Task: estimate the r2SCAN meta-GGA result for a (101̄1)-oriented surface of trigonal MoAlSi in P3₂12.
Answer: surface energy 2.24 J/m2